DFT results

derived from HSE06, and from the study of doping limits (r2SCAN, against HSE06's band edges) gives SiB3 (Imma) an energy span from the hole-doping limit to the electron-doping limit of 2.64 eV.